At the DFT (r2SCAN) level, H4MgNa2 (Cmce, No. 64) shows a density of 1.45 g/cm³, an energy above competing phases of 9 meV/atom and a cohesive energy of 2.17 eV/atom.
According to r²SCAN+rVV10, BCsSe3Sn (P-1, No. 2) has a volume of 31.4 Å³/atom.
At the hybrid DFT (HSE06) level, r-BS (R-3m) shows a calculated least direct gap of 4.37 eV.
According to DFT-LDA, Cu2La (P6/mmm, No. 191) (at 7.5 GPa) has a density of states within about 0.2 eV of the Fermi level of 0.611 states/eV per atom and a mean Fermi velocity of 5.275 10⁵ m/s.
According to DFT (r2SCAN), δ-H2Nb (+2.4% uniaxial strain along [001], other dimensions held) has a lowest optical phonon at the zone centre (negative if imaginary) of 1012 cm⁻¹, a resistivity from phonons at 300 K (in the basal plane) of 15.48 μΩ cm, a resistivity from phonons at 300 K (along c) of 13.61 μΩ cm, an electron-phonon coupling constant λ of 0.480 and an electrons' mean free path at 300 K of 6.020 nm.
According to DFT (PBEsol), N2NbV (P-6m2, No. 187) has a resistivity times mean free path, ρλ (along c) of 72.39 10⁻¹⁶ Ω m².
According to r²SCAN+rVV10, Cs2PtTe (P-3m1, No. 164) has a density of 5.95 g/cm³, an energy above competing phases of 283 meV/atom and a cohesive energy of 3.20 eV/atom.
According to r²SCAN+rVV10, orthorhombic Cu2GeSe3 has a net moment of 0.00 μB/atom.
At the DFT (PBEsol) level, AlN3ScY (P3m1, No. 156) shows an elastic constant C33 of 428.4 GPa, an elastic constant C44 of 124.4 GPa, a Poisson's ratio (Hill average) of 0.249, a longitudinal speed of sound in a polycrystal of 8.561 km/s, a transverse speed of sound in a polycrystal of 4.951 km/s and an elastic Debye temperature of 730.5 K.
According to DFT (r2SCAN), MgO4TiV (P4_122, No. 91) has a density of 4.13 g/cm³, an energy above competing phases of -9 meV/atom and a cohesive energy of 6.19 eV/atom.
At the DFT (r2SCAN) level, AlAs3Ga2 (I-4m2, No. 119) (+2.25% uniaxial strain along [100], other dimensions held) shows a calculated smallest direct gap of 1.125 eV.
According to r²SCAN+rVV10, nevskite (BiSe) (P-3m1, No. 164) has a net moment of 0.00 μB/atom.